Simulation summary

r²SCAN run on Ag₂Mg₂SeO₆ in C2/m finished: m_h* at 5° from [101̄] = 1.1 mₑ, hole effective mass along b = 1.9 mₑ, m_h* at 15° from [101] = 8.0 mₑ
r2SCAN+rVV10 run on C₂₀H₁₈N₄ in P1̄ finished: effective hole mass along a direction tilted 12° from the normal to the b–c plane = 3.0 mₑ, m_h* (19° from b) = 8.2 mₑ, hole effective mass at 10 degrees from the crystallographic c direction = 20 mₑ
r²SCAN run on K₂Ca₃Si₃O₁₀ in P1̄ finished: effective hole mass at 17 degrees from the direction perpendicular to the a–c plane = 2.9 mₑ, valence-band hole effective mass at an angle of 17° to a = 5.3 mₑ
r2SCAN+rVV10 run on CsRbCaBr4 in I4mm finished: valence-band hole effective mass within the ab plane = 6.0 mₑ, effective mass of holes in the c direction = 2.6 mₑ
r2SCAN+rVV10 run on HfSnTe₄ in Cmc2₁ finished: effective mass of holes in the c direction = 0.21 mₑ, hole effective mass along b = 0.63 mₑ, m_h* along a = 0.90 mₑ
r2SCAN+rVV10 run on HgTlAt in P4/nmm finished: valence-band hole effective mass within the ab plane = 0.32 mₑ
r2SCAN+rVV10 run on CuGa₂Te₃I in Cm finished: hole effective mass along b = 0.21 mₑ, hole effective mass at 4° from the normal to the ab plane = 1.0 mₑ, valence-band hole effective mass at an angle of 4° to a = 18 mₑ
r²SCAN run on SrTeO4 in I41/a finished: valence-band hole effective mass within the ab plane = 6.9 mₑ, effective mass of holes in the c direction = 15 mₑ
r2SCAN+rVV10 run on C₂₀H₂₈MgNa₂O₂₆ in C2/m finished: m_h* along a = 1.6 mₑ
r2SCAN+rVV10 run on C₁₄H₁₄CdCl₂N₂O in P1̄ finished: m_h* at 12° from [11̄1] = 2.0 mₑ, effective hole mass along a direction tilted 17° from the normal to the b–c plane = 2.5 mₑ
r2SCAN+rVV10 run on Bi₂S₆O₂₁ in P1̄ finished: m_h* at 2° from [101̄] = 15 mₑ, hole effective mass perpendicular to the ac plane = 43 mₑ
r2SCAN+U run on MnSb₂O₆Se in C2/c finished: hole effective mass along b = 5.7 mₑ
r²SCAN run on BaCdGaF₇ in C2/c finished: effective hole mass along a direction tilted 3° from the normal to the b–c plane = 21 mₑ, hole effective mass along b = 43 mₑ
r2SCAN+U+rVV10 run on CsKFe₂Br₈ in P1̄ finished: m_h* (29° from b) = 2.2 mₑ, effective hole mass along a direction tilted 6° from the normal to the b–c plane = 4.9 mₑ, m_h* at 4° from [011] = 11 mₑ
r2SCAN+rVV10 run on C₁₀H₁₆N₂O₈ in P1̄ finished: m_h* at 20° from [101] = 5.7 mₑ, m_h* at 6° from [101̄] = 9.2 mₑ, effective hole mass at 4 degrees from the direction perpendicular to the a–c plane = 32 mₑ
r²SCAN run on Hg₃BeS₄ in I4̄2m finished: valence-band hole effective mass within the ab plane = 0.75 mₑ, effective mass of holes in the c direction = 0.67 mₑ